Computed values

TiNbMnRu (P4mm) by r2SCAN meta-GGA => mean Bader charge (Ti) 1.34 e, mean Bader charge (Nb) 0.91 e, mean Bader charge (Mn) -0.87 e, mean Bader charge (Ru) -1.39 e